Simulation summary

Q: What does BEEF-vdW give for VIn3O4Cl4 (space group Fmm2)?
A: The net magnetization is 0.17 μB/atom.

Task: estimate the r²SCAN+U result for Na₄ZnFeO₆ (space group C2, monoclinic).
Answer: energy above the ground-state hull 52 meV per atom and volumetric mass density 3.97 g/cm^3

Q: What does PBEsol give for MnPdGa₂ (space group P4/mmm, tetragonal) (remark: not the ground state)?
A: The elastic constant C12 is 67.94 GPa, the elastic constant C13 is 133.3 GPa, the elastic constant C33 is 193.2 GPa, the elastic constant C44 is 71.37 GPa, the largest local spin magnetic moment μ_spin is 2.208 μ_B and the magnetocrystalline anisotropy K per atom (K > 0 for an easy axis) is 0.129 meV per atom.

Task: estimate the r²SCAN+U result for Zn₂MnTaO₆ (space group P1, triclinic).
Answer: elastic constant C45 -5.9 GPa, elastic constant C46 0.4 GPa and elastic constant C56 3.3 GPa

Q: What does HSE06+SOC give for YWB₄ (space group Pbam, orthorhombic)?
A: The number density of carriers of each sign without doping at 300 K is 8.8e+15 per cm³, the number density of carriers of each sign without doping at 600 K is 2e+18 per cm³ and the number density of carriers of each sign without doping at 900 K is 1.7e+19 per cm³.

Q: What does r²SCAN give for ScPt₅Ga (space group P4/mmm, tetragonal)?
A: The σ_abs/V for a small spherical nanoparticle in water at λ = 400–700 nm is 8.4 μm²/μm³ and the σ_abs/V for a small spherical nanoparticle in water at λ = 700–1350 nm is 4.6 μm²/μm³.

Task: estimate the r²SCAN result for Ba3GeO4 (space group Pmn21).
Answer: incompressibility K 37.1 GPa

Q: What does r²SCAN give for Zr₃CoBi (space group P2₁/m, monoclinic)?
A: The Fermi-level density of states g(EF) in the presence of SOC is 0.73 per eV per atom.

Task: estimate the r²SCANh result for monoclinic ZnWO₄.
Answer: calculated minimum vertical gap between the valence and conduction bands 4.24 eV, calculated band-gap energy (incl. SOC) 4.19 eV, volumetric mass density 7.96 g/cm^3 and formation energy ΔEcp relative to the most competing phases -56 meV per atom
In experiments on it, the density is 7.8 g/cm³ (experimental density).

Q: What does r²SCAN with HSE06 band edges give for Mg on Al's site in Y4Al2O9 (space group P21/c) (site 4e at 0.09 0.68 0.38)?
A: The ε(0/−1) − Ev is 1.55 eV and the Ec − ε(0/−1) is 4.58 eV.

Q: What does HSE06 give for BaMgSn₃ (space group I-4m2, tetragonal)?
A: The calculated electronic band gap is 0.00 eV.

Q: What does r²SCAN+rVV10 give for RbPaSeS2 (space group P4/mmm)?
A: The average atomic basin volume of rubidium from Bader analysis is 28.9 Å³, the average atomic basin volume of protactinium from Bader analysis is 18.9 Å³, the average atomic basin volume of selenium from Bader analysis is 36.9 Å³ and the average atomic basin volume of sulfur from Bader analysis is 32.8 Å³.

Q: What does r²SCAN+rVV10 give for KTa(PO₄)₂ (space group C2/m, monoclinic)?
A: The net magnetization is 0.00 μB/atom.

Q: What does r²SCAN+U give for K₂TiF₅ (space group Pnma, orthorhombic)?
A: The K 3p orbital occupancy per atom is 6.0, the occupied K 3p band center relative to the valence band maximum is -13.86 eV, the Ti 3d orbital occupancy per atom is 2.0, the occupied Ti 3d band center relative to the valence band maximum is -3.68 eV, the F 2p orbital occupancy per atom is 5.7 and the occupied F 2p band center relative to the valence band maximum is -5.58 eV.

Q: What does r²SCAN give for Rb₂BaMo₂O₈ (space group R-3m, rhombohedral)?
A: The in-plane (ab) electron effective mass is 3.4 m_0 and the me* along c is 4.0 m_0.

Q: What does r²SCAN+rVV10 give for SrCa₂US₆ (space group R3, rhombohedral)?
A: The calculated minimum vertical gap between the valence and conduction bands is 1.32 eV and the calculated band-gap energy (incl. SOC) is 1.12 eV.

Task: estimate the r²SCAN result for LaAuZnAl2 (space group I-4m2).
Answer: G 40.5 GPa, Young's modulus E 105 GPa, Poisson ratio 0.30, volumetric mass density 7.35 g/cm^3, incompressibility K 87.8 GPa and elastic anisotropy index Aᵁ 0.18

Q: What does r²SCAN give for La₂IrPt₃Sb₄ (space group P-4m2, tetragonal)?
A: The ρλ along the worst axis is 42.7 ×10⁻¹⁶ Ω m².

Q: What does r²SCAN+U and HSE06 give for La₂NiTiO₆ (space group P2₁/c, monoclinic)?
A: The frequency of the strongest IR mode is 365 cm-1, the IIR of the strongest band is 1321 km/mol, the sum of infrared (IR) band intensities is 11455 km/mol and the maximum polar-mode LO frequency ωLO is 686 cm-1.

Task: estimate the HSE06 result for ZnAlPS (space group R3m).
Answer: calculated electronic band gap 3.02 eV

Q: What does r²SCAN give for SrLa₂Pt₉ (space group R-3m, rhombohedral)?
A: The formation energy is -0.93 eV/atom.

Q: What does optPBE-vdW give for a RuCo₂Ni₂(100) slab (space group C2/m, monoclinic) (film 3.6 angstroms in thickness) (remark: doubtful: it includes the strain energy of another functional's geometry)?
A: The surface energy σ is 2.37 J m-2.

Q: What does r²SCAN shifted to the HSE06 gap give for Sr₂AlRuO₆ (space group R-3m, rhombohedral)?
A: The RI (long-wavelength limit) is 2.25, the high-frequency dielectric constant ε∞ is 5.08, the 589 nm refractive index is 2.45, the optical anisotropy Δn in the long-wavelength limit is 0.122, the Δn at 589 nm is 0.209 and the direct absorption edge (α = 1 μm⁻¹) is 2.74 eV.

Q: What does r²SCAN give for Dy2OS2 (space group Pnma)?
A: The B/G is 2.16, the longitudinal wave speed cL is 4.55 km s⁻¹, the sound velocity vT (shear mode) is 2.43 km s⁻¹, the Debye sound velocity vD is 2.72 km s⁻¹, the Debye temperature (ΘD) is 299 K and the κph,min is 0.71 W m-1 K-1.

Q: What does r²SCAN+rVV10 shifted to the HSE06 gap give for tetradymite-type Sb₂Te₂Se (space group R-3m, rhombohedral)?
A: The n⊥c (λ = 589 nm) is 5.38 and the refractive index n in the crystallographic c direction at λ = 589 nm is 7.05.

Q: What does r²SCAN+SOC give for FeIr₅ (space group Amm2, orthorhombic)?
A: The MCA constant is 4.58 MJ/m³, the magneto-crystalline anisotropy energy E_MCA is 2.4 meV per magnetic atom, the magnetic anisotropy field HK is 27 T, the dimensionless magnetic hardness (κ) is 5.60, the theoretical maximum energy product is 36 kJ/m³ and the μ₀M_spin is 0.43 T.

Q: What does r²SCAN with HSE06 band edges give for the ZrO₂/PtZr interface (remark: a learned potential made the glass; doubtful)?
A: The hole injection barrier is 4.09 eV.

Task: estimate the phonons alone in r²SCAN, at 300 K result for D03 Cu₃Al.
Answer: r2SCAN electron mean free path at 300 K, including any spin-orbit correction 16.7 nm and electron-phonon resistivity ρe-ph at T = 300 K 4.42 μΩ cm

Q: What does PBEsol give for IrB₂ (space group P6₃/mmc, hexagonal)?
A: The bulk resistivity × MFP, c direction is 5.324 10⁻¹⁶ Ω m².

Task: estimate the r²SCAN with HSE06 band edges result for H vacancy in KZr(HPO4)(PO4) (space group P2/c).
Answer: zero-phonon line for electron capture in charge state 0 4.56 eV, reorganisation energy λ for electron capture by a centre of charge 0 1.22 eV, average vibrational quantum for electron capture by a centre of charge 0 96 meV, classical barrier for nonradiative electron capture in the 0 charge state 2.28 eV, peak photon energy emitted if electron capture by the 0 charge state is radiative 3.34 eV and emission linewidth at 300 K for electron capture by the 0 charge state 0.83 eV

Task: estimate the HSE06 result for InPbSb (space group P3m1, trigonal).
Answer: calculated electronic band gap 0.00 eV

Q: What does r²SCAN give for ordered Rb₀.₅K₀.₅N₃ (space group I422, tetragonal)?
A: The formation energy is -0.18 eV/atom.